Calculated properties

[r2SCAN+rVV10] triclinic C₂₂H₁₄N₈O₁₄ (space group P-1): energy above the hull (EAH) = 533 meV/atom, E_coh = 4.98 eV atom⁻¹, volumetric mass density = 1.82 g/cc
[r2SCAN+rVV10] K4LaNp3Te8 (space group R-3m): energy above the hull (EAH) = 0.0 meV/atom, E_coh = 4.18 eV atom⁻¹, volumetric mass density = 5.66 g/cc, formation energy with SOC = -1.467 eV atom⁻¹
[r2SCAN+rVV10] monoclinic C₁₄H₁₀CuN₆O₄ (space group Cc): energy above the hull (EAH) = 262 meV/atom, E_coh = 5.18 eV atom⁻¹, volumetric mass density = 1.73 g/cc
[r2SCAN+rVV10] monoclinic TeCl₃AsF₆ (space group P2₁/c): energy above the hull (EAH) = 0.0 meV/atom, E_coh = 3.16 eV atom⁻¹, volumetric mass density = 3.40 g/cc, formation energy with SOC = -1.810 eV atom⁻¹